Simulation summary

| crystal | symmetry | theory | ⟨d⟩ from the Ga site to its 6 NNs [angstrom] |
|---|---|---|---|
| monoclinic ordered Sc0.6Ga0.4N | C2/m | PBEsol | 2.169 |